1. As in place of Si at the interface of NiSi2(110) on Si(110), 1.59×10¹⁴ per cm²: HSE (remark: a nearly equal site gives another shift; an idealized interface; the same calculation in r2SCAN failed its lab check) electron Schottky barrier height 0.14 eV, valence-band Schottky barrier 1.01 eV
2. RhZr2 (I4/mmm): r²SCAN crystallographic density D_x 8.195 g/cm³, mean NN distance 2.852 Å, unit cell dimension a 3.303 Å, lattice parameter c 10.60 Å, mean Zr-site bond distance (CN = 14) 3.138 Å
3. Rb2S2SeSn (C2/m): r2SCAN+rVV10 m*_DOS (electrons) 0.44 m_e, 300 K effective density of conduction-band states N_C 7.4e+18 cm⁻³, energy separation to the next conduction band 0.21 eV, hole effective mass 2.1 m_e, m_dh* 2.6 m_e, valence-band effective DOS at 300 K 1.1e+20 cm⁻³
4. Y3Sc2Zn3 (Immm): r²SCAN elastic stiffness C11 92.4 GPa, elastic stiffness C12 45.1 GPa, elastic stiffness C13 45.7 GPa, elastic stiffness C22 116 GPa, elastic stiffness C23 22.6 GPa, elastic stiffness C33 118 GPa
5. Fe13Ge3 (Pm-3m), Ga substitutional on Fe (site 4 of 4), 1/26 substitution: GGA-PBEsol (remark: doubtful) total spin magnetic moment of the cell 48.76 μ_B
6. Al3Co2Si (Fd-3m): r²SCAN magnitude of the Al quadrupole coupling constant 9.22 MHz, highest-frequency Al NQR line 2.71 MHz, EFG V_zz (Si) -5.51 ×10²¹ V/m², quadrupole asymmetry parameter for silicon 0.00
7. melt-quenched amorphous Zr0.1818Al0.1818O0.6364, Si substitutional on Al: HSE (remark: this method missed its lab check; a learned potential made the glass; only 3 of 6 sites gave a value) standard deviation of the site distribution of vertical levels for the -1 to 0 transition, referenced to the valence band top 0.62 eV
8. H4K2Zn (Pnma): HSE calculated E_g (direct) 5.31 eV
9. Mo2V3 (R-3m), uniaxial strain ε = -2.25% along [0001]: HSE lowest q = 0 optical phonon frequency ν_opt (minus sign if imaginary) 210.7 cm⁻¹
10. ordered Ta0.5Nb0.5Mo3 (P4/mmm): r²SCAN CIELAB lightness L* 81, CIELAB a* 1, b* value -2, C* 2
11. CrIr3 (Pm-3m), at 600 kelvin: r²SCAN ω at 50% κ_ph accumulation 97 cm⁻¹, ω at 90% κ_ph accumulation 165 cm⁻¹
12. IrO7Sm3 (Pm): r²SCAN electron mass parallel to the b-axis 1.8 m_e, conduction-band effective mass at 2° from [10−1] 12 m_e, conduction-band effective mass at 3° from [101] 24 m_e